DFT results

AgAlTeSe [I2$_{1}$2$_{1}$2$_{1}$, #24] by r²SCAN+rVV10 -> centre of gravity of the occupied Te 5p states with respect to the top of the valence band -2.37 eV, selenium 4p occupation number per atom 4.7, centre of gravity of the occupied Se 4p states with respect to the top of the valence band -2.97 eV
RbAgYCl$_{5}$ (rubidium silver yttrium chloride) [C2/c, #15] by r²SCAN+rVV10 -> centre of gravity of the occupied Cl 3p states with respect to the top of the valence band -2.33 eV